Simulation summary

- AgSbO2 (P2_1/m): HSE06+BSE lowest direct exciton binding energy 0.319 eV
- KAu2Cd4 (P42/mnm): r²SCAN density 8.91 g/cm³, decomposition energy ΔEd (compound minus competing phases) -29 meV/atom, cohesive energy 1.98 eV/atom, electronic DOS g(EF) 0.27 per eV per atom
- La2MgIrO6 (11-3) surface (P2_1/c), terminated by O over 3 O: r²SCAN m_loc of the uppermost Ir sites 0.55 μ_B
- MgInGaSe4 (I-4): r2SCAN+rVV10 mean on-site interatomic force constant (IFC) for Mg 95 N/m, mean on-site interatomic force constant (IFC) for In 145 N/m, mean on-site interatomic force constant (IFC) for Ga 158 N/m, mean on-site interatomic force constant (IFC) for Se 122 N/m
- NdZnAsO (P4/nmm): r²SCAN (remark: no self-trapped carrier was found) self-trapping energy EST of a hole 0.00 eV
- SrAsH (P21/m), +1.6% biaxial strain in the (010) plane, other dimensions held: HSE06 frequency of the lowest Γ-point optical mode (negative values denote imaginary frequencies) 61.49 1/cm
- wolframite-type nickel molybdate, 300 K: r2SCAN+U phonon frequency at which cumulative κ_lat reaches 50% of the total 86 1/cm, phonon frequency at which cumulative κ_lat reaches 90% of the total 217 1/cm
- Mg6CdZnO8 (P4/mmm), In dopant on a Cd site: DD-RSH-CAM (remark: further charges may be stable) ε(+1/0) − Ev 4.57 eV, Ec − ε(+1/0) 0.02 eV
- zinc-blende boron nitride, Mg dopant on a B site neighboring a B vacancy: HSE06 (remark: Mg_B–v_B(+1) can rearrange into a lower defect; the host may rearrange around Mg_B–v_B(+1); Mg_B–v_B(0) can rearrange into a lower defect; Mg_B–v_B can rearrange into a lower defect) ε(+1/0) − Ev 0.16 eV, Ec − ε(+1/0) 5.64 eV
- MgPt2Zn3 (P6/mmm): r²SCAN frequency of the lowest Γ-point optical mode (negative values denote imaginary frequencies) 49.19 1/cm
- TiAuIn (F-43m), temperature: 600, bands: hse06, carriers: electrons, doping: 19: strained cells' levels (r2SCAN, without spin-orbit coupling) electron deformation potential 0.9 eV
- I impurity in Au: r²SCAN concentration coefficient of the stacking fault energy (SFE) -7.336 mJ/m² per at.%, stacking fault energy of the pure metal 32.428 mJ/m², lattice volume expansion per solute atom 14.372 Å3